Calculated properties

- Sc3Au2Zn (space group No. 123): r2SCAN meta-GGA bulk modulus B 102 GPa
- VB2 (space group No. 166): r2SCAN meta-GGA bulk modulus B 248 GPa; vs observed: VB2 (P6/mmm): bulk modulus = 286 GPa
- TiCdAl2As4 (space group I-4): r2SCAN meta-GGA bulk modulus B 70 GPa
- Y2CuAgO4 (space group No. 187): r2SCAN meta-GGA bulk modulus B 121 GPa
- BaCa6Mg3Sn2Si6O24 (space group No. 147): r2SCAN+rVV10 bulk modulus B 112 GPa
- C30H32Cl2Cu2N6O2S2 (space group No. 12): r2SCAN+rVV10 bulk modulus B 18 GPa
- Cd4STe3 (space group Pmm2): PET-MAD-S 1.6 (machine-learned potential) bulk modulus B 42 GPa
- Ba2SrF6 (space group Immm): r2SCAN meta-GGA bulk modulus B 65 GPa
- TaMoCN (space group No. 44): r2SCAN meta-GGA bulk modulus B 359 GPa
- MnTiVS4 (space group No. 8): r2SCAN meta-GGA bulk modulus B 74 GPa
- TaW3C4 (space group No. 194): r2SCAN meta-GGA bulk modulus B 379 GPa
- Ba2AsTe4 (space group No. 11): r2SCAN+rVV10 bulk modulus B 28 GPa